* AgZnVO4 [I-4], holes: r2SCAN with spin–orbit coupling (remark: The holes are so heavy that they may hop rather than move in bands, which the calculation assumes) maximum power factor divided by relaxation time at 300 K 21 ×10¹⁰ W/(m K² s), maximum power factor divided by relaxation time at 600 K 26 ×10¹⁰ W/(m K² s), maximum power factor divided by relaxation time at 900 K 27 ×10¹⁰ W/(m K² s)
* zinc cyanamide [I-42d], antisite N on the Zn sublattice: r2SCAN with HSE06 band edges full width at half maximum of the emission band at 300 K for electron capture at charge 0 0.50 eV
* La5Co2In [Immm]: r2SCAN abs(CQ) for In 201 MHz, In NQR frequency ν_NQR (highest line) 32.3 MHz
* Sn3TiS6Te2 [P3m1], neutral Te interstitial, supercell size: 36 atoms, reference: pure elements: r2SCAN+D3(BJ) (remark: doubtful: the cells may differ in a second way, such as a distortion that only some of them made, so their differences needn't come from the stated change) E_form 1.89 eV
* Li4Sc3USe8 (lithium scandium uranium selenide) [R-3m]: r2SCAN orbital-resolved DOS at EF for Sc 3d (eV⁻¹ per Sc atom) 0.17, orbital-resolved DOS at EF for U 6d (eV⁻¹ per U atom) 0.12, orbital-resolved DOS at EF for U 5f (eV⁻¹ per U atom) 0.54, orbital-resolved DOS at EF for Se 4p (eV⁻¹ per Se atom) 0.023
* tetragonal LaOF (100)/cubic InP (110) junction: r2SCAN+rVV10 work of separation 1.26 J m⁻², minimum atom–atom distance between film and substrate 2.16 Å, interface dipole Δ -2.38 eV
* Cd4SeS3 [Pmn2_1], substitutional Fe on the Cd site, 4b position, fractional coordinates 0.24, 0.66, 0.98, optimal growth conditions for forming the defect: r2SCAN+rVV10 with HSE06 band edges energy of formation for net charge +1 with the electron chemical potential at the VBM -0.74 eV, energy of formation for net charge 0 with the electron chemical potential at the VBM 0.34 eV, energy of formation for net charge -1 with the electron chemical potential at the VBM 3.07 eV
* monoclinic HfSe3 (001) with an orthorhombic MoO3 (100) overlayer: r2SCAN+rVV10 with HSE06 band edges band offset VBM(film) − VBM(substrate) -2.50 eV, band offset CBM(film) − CBM(substrate) -0.12 eV